Computed values

HSE06 hybrid DFT run on K2Tl3PuO6 (C2/m) finished: calculated bandgap energy = 2.13 eV
HSE06 hybrid DFT run on Sr9Lu3ScGa2O18 (P-3c1) finished: calculated bandgap energy = 5.20 eV
mTASK run on Sr5O4 (I4/m) finished: calculated bandgap energy = 1.43 eV
HSE06 hybrid DFT run on Rb4ZnSi2O7 (P-1) finished: calculated bandgap energy = 4.25 eV
r2SCAN meta-GGA run on Cu6SnO8 (Fm-3m) finished: calculated bandgap energy = 0.52 eV
GW (G0W0@r2SCAN) run on ordered Mg0.8Hg0.2S (R3m) finished: calculated bandgap energy = 2.69 eV
HSE06 hybrid DFT run on Al2GeO (I-42d) finished: calculated bandgap energy = 0.00 eV
HSE06 hybrid DFT run on C25H20Cl4O8S4Si (I-4) finished: calculated bandgap energy = 4.03 eV